Computed values

Formula  Symmetry  System  Method  Remark  Result
Pt<sub>2</sub>RuZr  P4/mmm  -  r2SCAN  -  mean atomic volume 15.8 Å3/atom
HgCdTe<sub>2</sub>(100) (P-4m2) [zincblende (110)]/Si(100) (Fd-3m), coincidence cell 4  -  -  r2SCAN+rVV10 with HSE06 band edges  -  VBO (film relative to the substrate) -0.199 eV; CBO (film relative to the substrate) -0.883 eV
Ba<sub>8</sub>CaMg<sub>2</sub>  Immm  -  r2SCAN  -  hull distance 65 meV/atom; cohesive energy per atom 1.95 eV/atom; ρ 3.34 g/cm3
Mg<sub>2</sub>O<sub>6</sub>RuTl  R3  -  HSE06  -  net magnetic moment μ 0.00 μB per atom
Sc2VIr5B2  P4/mbm  -  r2SCAN  -  DOS at E<sub>F</sub> with SOC 0.24 per eV per atom; cohesive energy with SOC 6.54 eV/atom
Li<sub>2</sub>S<sub>4</sub>SbY  Imma  -  r2SCAN  -  mean atomic volume 20.6 Å3/atom
Al<sub>3</sub>Ba<sub>8</sub>  P-1  -  r2SCAN  -  mean atomic volume 44.6 Å3/atom
Br<sub>4</sub>Cl<sub>2</sub>Cs<sub>2</sub>Mn  I4/mmm  -  HSE06  -  calculated bandgap energy 1.19 eV
LaCuO3  Ama2  -  r2SCAN  -  hull distance 23 meV/atom; cohesive energy per atom 5.51 eV/atom; ρ 5.98 g/cm3
AuSiP  R3m  -  HSE06+SOC  -  intrinsic Seebeck coefficient at 900 K -386 uV/K
HfInSe<sub>2</sub>  R3m  (11-20) face, film thickness 5.4 Å  r2SCAN  -  DOS near E<sub>F</sub> (about ±0.2 eV) 0.296 states/eV per atom
HfN(100) (Fm-3m)/SrAs(10-10) (P-62m) stack  -  -  r2SCAN+rVV10  -  shortest distance across the interface 2.75 Å; interface dipole Δ -0.43 eV
In<sub>2</sub>Li<sub>2</sub>Se<sub>6</sub>Si  Cc  V<sub>Se</sub>, 4a position (0.2, 0.26, 0.06), optimal growth conditions for forming this defect  r2SCAN+rVV10 with HSE06 band edges  further charges may be stable  defect formation energy at the valence band maximum (q = +2) -0.42 eV; defect formation energy at the valence band maximum (q = +1) 0.91 eV; defect formation energy at the valence band maximum (q = 0) 1.19 eV
SrCd2Sb2  P-3m1  -  r2SCAN+rVV10  -  highest phonon frequency ω<sub>max</sub> 164 cm-1; frequency of the uppermost LO branch as q → 0 164 cm-1; average phonon frequency 98 cm-1; Debye temperature θ<sub>D</sub> from the average phonon frequency 189 K; maximum phonon gap width Δω<sub>max</sub> 0 cm-1; zero-point energy correction 18.3 meV/atom
N<sub>2</sub>OSc<sub>2</sub>V  P-3m1  -  r2SCAN  the magnetic order is undecided  net magnetic moment μ 0.00 μB per atom
CsCl-type InPd  -  +1.6% uniaxial strain parallel to [110]  HSE06  -  frequency of the lowest Γ-point optical mode (negative values denote imaginary frequencies) 130.5 cm-1